Calculated properties

Se and V on each other's sites in VSe5 (Cmcm) (charge: 0) was studied in r2SCAN+rVV10, where its total energy change on exchanging the positions of two nearby atoms equals 2.04 eV. Within r2SCAN+U, Co and Ge on each other's sites in Co10Ge3O16 (R-3m) (charge: 0) is found to have a total energy change on exchanging the positions of two nearby atoms of 1.30 eV. Within DFT-r2SCAN, a single Li ↔ Nb site swap in cation-ordered rock-salt Li$_3$NbO$_4$ (charge: 0) is found to have a total energy change on exchanging the positions of two nearby atoms of 2.24 eV. Within DFT-r2SCAN, a single Co ↔ Fe site swap in Fe-Co compound Fe$_7$Co (I4/mmm) (charge: 0) is found to have a total energy change on exchanging the positions of two nearby atoms of -0.06 eV. Within r2SCAN+rVV10, a single Ag ↔ Sc site swap in AgScP$_2$S$_6$ (P-31c) (charge: 0) is found to have a total energy change on exchanging the positions of two nearby atoms of 0.67 eV.